1. Ba2MgFe2B2P4O18 [P-1, #2]: r2SCAN+U energy above hull 22 meV/atom, density 3.97 g/cm³